At the r2SCAN+U level, ScGaCr2O6 [R3] shows an E<sub>hull</sub> of 38 meV per atom and a density of 5.14 g/cm³.
At the r2SCAN+rVV10 level, triclinic ordered KSbTe<sub>0.5</sub>Se<sub>1.5</sub> [P1] shows an E<sub>hull</sub> of 18 meV per atom, a cohesive energy E<sub>c</sub> of 3.00 eV/atom, a density of 4.18 g/cm³ and a ΔH<sub>f</sub> (incl. SOC) of -0.740 eV/atom.